DFT results

## Y3GaS (Cmcm)
r²SCAN+rVV10 results
formation energy relative to the convex hull: 9 meV atom⁻¹
E_coh per atom: 5.09 eV/atom
total density of states (TDOS) at E_F: 0.57 per eV per atom
band value of the electronic specific heat coefficient: 6.65 mJ/(mol K²)
theoretical density: 4.93 g/cm³

## Sr3Cu4Zn7 (No. 12)
r2SCAN meta-GGA results
formation energy relative to the convex hull: 49 meV atom⁻¹
E_coh per atom: 2.39 eV/atom
total density of states (TDOS) at E_F: 0.51 per eV per atom
band value of the electronic specific heat coefficient: 16.8 mJ/(mol K²)
theoretical density: 5.86 g/cm³

## La4CSb2 (No. 139)
r²SCAN+rVV10 results
formation energy relative to the convex hull: 76 meV atom⁻¹
E_coh per atom: 5.25 eV/atom
total density of states (TDOS) at E_F: 0.81 per eV per atom
band value of the electronic specific heat coefficient: 13.44 mJ/(mol K²)
theoretical density: 6.28 g/cm³
formation energy E_f calculated with spin–orbit coupling (SOC): -0.931 eV/atom

## CoNi (No. 8)
r2SCAN meta-GGA results
formation energy relative to the convex hull: 28 meV atom⁻¹
E_coh per atom: 4.69 eV/atom
total density of states (TDOS) at E_F: 0.83 per eV per atom
band value of the electronic specific heat coefficient: 3.92 mJ/(mol K²)
theoretical density: 9.21 g/cm³

## LaPd2Al5 (No. 71)
r2SCAN meta-GGA results
formation energy relative to the convex hull: 0.0 meV atom⁻¹
E_coh per atom: 4.52 eV/atom
total density of states (TDOS) at E_F: 0.30 per eV per atom
band value of the electronic specific heat coefficient: 5.60 mJ/(mol K²)
theoretical density: 5.44 g/cm³

## Rh2Zn5 (No. 166)
r2SCAN meta-GGA results
formation energy relative to the convex hull: 49 meV atom⁻¹
E_coh per atom: 2.97 eV/atom
total density of states (TDOS) at E_F: 0.20 per eV per atom
band value of the electronic specific heat coefficient: 3.36 mJ/(mol K²)
theoretical density: 9.23 g/cm³

## Sc4PtAg (F-43m)
r2SCAN meta-GGA results
formation energy relative to the convex hull: 0.0 meV atom⁻¹
E_coh per atom: 4.73 eV/atom
total density of states (TDOS) at E_F: 0.91 per eV per atom
band value of the electronic specific heat coefficient: 12.96 mJ/(mol K²)
theoretical density: 6.37 g/cm³
formation energy E_f calculated with spin–orbit coupling (SOC): -0.625 eV/atom

## Ce4CS3 (P2/c)
r2SCAN meta-GGA results
formation energy relative to the convex hull: 0.0 meV atom⁻¹
E_coh per atom: 5.90 eV/atom
total density of states (TDOS) at E_F: 0.59 per eV per atom
band value of the electronic specific heat coefficient: 11.12 mJ/(mol K²)
theoretical density: 5.97 g/cm³

## LaSc2In3 (No. 123)
r2SCAN meta-GGA results
formation energy relative to the convex hull: 36 meV atom⁻¹
E_coh per atom: 3.75 eV/atom
total density of states (TDOS) at E_F: 0.61 per eV per atom
band value of the electronic specific heat coefficient: 8.58 mJ/(mol K²)
theoretical density: 6.35 g/cm³

## Y2Au3Si2 (No. 12)
r2SCAN meta-GGA results
formation energy relative to the convex hull: 113 meV atom⁻¹
E_coh per atom: 4.69 eV/atom
total density of states (TDOS) at E_F: 0.28 per eV per atom
band value of the electronic specific heat coefficient: 4.69 mJ/(mol K²)
theoretical density: 10.14 g/cm³
formation energy E_f calculated with spin–orbit coupling (SOC): -0.733 eV/atom

## Y3AuS (No. 62)
r²SCAN+rVV10 results
formation energy relative to the convex hull: 37 meV atom⁻¹
E_coh per atom: 5.30 eV/atom
total density of states (TDOS) at E_F: 0.43 per eV per atom
band value of the electronic specific heat coefficient: 5.05 mJ/(mol K²)
theoretical density: 6.63 g/cm³
formation energy E_f calculated with spin–orbit coupling (SOC): -1.332 eV/atom

## Ca2LaNi4Ga2 (No. 12)
r2SCAN meta-GGA results
formation energy relative to the convex hull: 7 meV atom⁻¹
E_coh per atom: 4.01 eV/atom
total density of states (TDOS) at E_F: 0.59 per eV per atom
band value of the electronic specific heat coefficient: 12.60 mJ/(mol K²)
theoretical density: 5.86 g/cm³

## BaPtBiAs (No. 63)
r²SCAN+rVV10 results
formation energy relative to the convex hull: 39 meV atom⁻¹
E_coh per atom: 4.34 eV/atom
total density of states (TDOS) at E_F: 0.38 per eV per atom
band value of the electronic specific heat coefficient: 3.56 mJ/(mol K²)
theoretical density: 9.65 g/cm³
formation energy E_f calculated with spin–orbit coupling (SOC): -0.814 eV/atom

## Rb4Ce3VS8 (No. 166)
r²SCAN+rVV10 results
formation energy relative to the convex hull: 60 meV atom⁻¹
E_coh per atom: 4.75 eV/atom
total density of states (TDOS) at E_F: 0.94 per eV per atom
band value of the electronic specific heat coefficient: 35.5 mJ/(mol K²)
theoretical density: 4.05 g/cm³

## Ca2AuIn8 (No. 123)
r2SCAN meta-GGA results
formation energy relative to the convex hull: 35 meV atom⁻¹
E_coh per atom: 2.81 eV/atom
total density of states (TDOS) at E_F: 0.41 per eV per atom
band value of the electronic specific heat coefficient: 10.6 mJ/(mol K²)
theoretical density: 7.17 g/cm³
formation energy E_f calculated with spin–orbit coupling (SOC): -0.380 eV/atom

## Sc2ZnGa2 (No. 127)
r2SCAN meta-GGA results
formation energy relative to the convex hull: 44 meV atom⁻¹
E_coh per atom: 3.64 eV/atom
total density of states (TDOS) at E_F: 0.43 per eV per atom
band value of the electronic specific heat coefficient: 5.05 mJ/(mol K²)
theoretical density: 5.35 g/cm³

## CaY2Zr3N6 (No. 12)
r2SCAN meta-GGA results
formation energy relative to the convex hull: 0.0 meV atom⁻¹
E_coh per atom: 6.59 eV/atom
total density of states (TDOS) at E_F: 0.20 per eV per atom
band value of the electronic specific heat coefficient: 5.5 mJ/(mol K²)
theoretical density: 6.06 g/cm³

## Mg4Pd3Zn (No. 123)
r2SCAN meta-GGA results
formation energy relative to the convex hull: 21 meV atom⁻¹
E_coh per atom: 3.15 eV/atom
total density of states (TDOS) at E_F: 0.31 per eV per atom
band value of the electronic specific heat coefficient: 5.84 mJ/(mol K²)
theoretical density: 6.22 g/cm³

## Ni3RhGe2 (Pmc21)
r2SCAN meta-GGA results
formation energy relative to the convex hull: 4 meV atom⁻¹
E_coh per atom: 4.87 eV/atom
total density of states (TDOS) at E_F: 0.31 per eV per atom
band value of the electronic specific heat coefficient: 4.38 mJ/(mol K²)
theoretical density: 9.51 g/cm³

## SrHfPt2 (P4/mmm)
r2SCAN meta-GGA results
formation energy relative to the convex hull: 59 meV atom⁻¹
E_coh per atom: 5.88 eV/atom
total density of states (TDOS) at E_F: 0.49 per eV per atom
band value of the electronic specific heat coefficient: 4.68 mJ/(mol K²)
theoretical density: 12.72 g/cm³
formation energy E_f calculated with spin–orbit coupling (SOC): -0.973 eV/atom

## Sr2Ga5Ge (No. 63)
r2SCAN meta-GGA results
formation energy relative to the convex hull: 52 meV atom⁻¹
E_coh per atom: 3.19 eV/atom
total density of states (TDOS) at E_F: 0.28 per eV per atom
band value of the electronic specific heat coefficient: 5.28 mJ/(mol K²)
theoretical density: 5.49 g/cm³

## MgPd5As (No. 123)
r2SCAN meta-GGA results
formation energy relative to the convex hull: 0.0 meV atom⁻¹
E_coh per atom: 4.11 eV/atom
total density of states (TDOS) at E_F: 0.26 per eV per atom
band value of the electronic specific heat coefficient: 4.34 mJ/(mol K²)
theoretical density: 9.52 g/cm³

## CaPt6Ga4 (P-6m2)
r2SCAN meta-GGA results
formation energy relative to the convex hull: 0.0 meV atom⁻¹
E_coh per atom: 5.13 eV/atom
total density of states (TDOS) at E_F: 0.32 per eV per atom
band value of the electronic specific heat coefficient: 8.1 mJ/(mol K²)
theoretical density: 13.7 g/cm³
formation energy E_f calculated with spin–orbit coupling (SOC): -0.774 eV/atom

## TiNi2Pd6 (No. 12)
r2SCAN meta-GGA results
formation energy relative to the convex hull: 83 meV atom⁻¹
E_coh per atom: 4.54 eV/atom
total density of states (TDOS) at E_F: 0.80 per eV per atom
band value of the electronic specific heat coefficient: 17.10 mJ/(mol K²)
theoretical density: 10.57 g/cm³

## Zr2FeCu (Fm-3m)
r2SCAN meta-GGA results
formation energy relative to the convex hull: 89 meV atom⁻¹
E_coh per atom: 5.06 eV/atom
total density of states (TDOS) at E_F: 0.74 per eV per atom
band value of the electronic specific heat coefficient: 6.96 mJ/(mol K²)
theoretical density: 7.39 g/cm³

## MoRhPdPt (No. 99)
r2SCAN meta-GGA results
formation energy relative to the convex hull: 50 meV atom⁻¹
E_coh per atom: 5.42 eV/atom
total density of states (TDOS) at E_F: 0.77 per eV per atom
band value of the electronic specific heat coefficient: 7.20 mJ/(mol K²)
theoretical density: 14.02 g/cm³
formation energy E_f calculated with spin–orbit coupling (SOC): -0.204 eV/atom

## Ca2PdPt3 (R-3m)
r2SCAN meta-GGA results
formation energy relative to the convex hull: 0.0 meV atom⁻¹
E_coh per atom: 5.17 eV/atom
total density of states (TDOS) at E_F: 0.65 per eV per atom
band value of the electronic specific heat coefficient: 9.12 mJ/(mol K²)
theoretical density: 11.44 g/cm³
formation energy E_f calculated with spin–orbit coupling (SOC): -0.932 eV/atom

## Ba5LaO6 (No. 12)
r2SCAN meta-GGA results
formation energy relative to the convex hull: 8 meV atom⁻¹
E_coh per atom: 5.43 eV/atom
total density of states (TDOS) at E_F: 0.18 per eV per atom
band value of the electronic specific heat coefficient: 5.2 mJ/(mol K²)
theoretical density: 6.25 g/cm³

## LaHfNbN3 (No. 11)
r2SCAN meta-GGA results
formation energy relative to the convex hull: 31 meV atom⁻¹
E_coh per atom: 6.79 eV/atom
total density of states (TDOS) at E_F: 0.31 per eV per atom
band value of the electronic specific heat coefficient: 4.44 mJ/(mol K²)
theoretical density: 9.44 g/cm³
formation energy E_f calculated with spin–orbit coupling (SOC): -1.604 eV/atom

## CsK2Te6 (No. 12)
r²SCAN+rVV10 results
formation energy relative to the convex hull: 65 meV atom⁻¹
E_coh per atom: 2.64 eV/atom
total density of states (TDOS) at E_F: 0.28 per eV per atom
band value of the electronic specific heat coefficient: 6.03 mJ/(mol K²)
theoretical density: 4.52 g/cm³
formation energy E_f calculated with spin–orbit coupling (SOC): -0.679 eV/atom

## Pd7Pt2Ga2 (No. 44)
r2SCAN meta-GGA results
formation energy relative to the convex hull: 32 meV atom⁻¹
E_coh per atom: 4.50 eV/atom
total density of states (TDOS) at E_F: 0.60 per eV per atom
band value of the electronic specific heat coefficient: 15.6 mJ/(mol K²)
theoretical density: 12.7 g/cm³
formation energy E_f calculated with spin–orbit coupling (SOC): -0.342 eV/atom

## SrPd2Pt (R-3m)
r2SCAN meta-GGA results
formation energy relative to the convex hull: 59 meV atom⁻¹
E_coh per atom: 4.51 eV/atom
total density of states (TDOS) at E_F: 0.76 per eV per atom
band value of the electronic specific heat coefficient: 7.16 mJ/(mol K²)
theoretical density: 10.64 g/cm³
formation energy E_f calculated with spin–orbit coupling (SOC): -0.574 eV/atom